{"compound": "C2H9B3Cl2N4", "space_group": "P-1", "method": "r²SCAN+rVV10", "electron mass (at 23° from the normal to the ac plane) [m_e]": 2.5, "electron mass (at 21° from a) [m_e]": 2.7, "electron mass (at 14° from c) [m_e]": 5.0}
{"compound": "Tl2SrInI6", "space_group": "R3", "method": "r²SCAN+rVV10", "electron mass (in the ab plane) [m_e]": 11, "electron mass (along c) [m_e]": 8.9}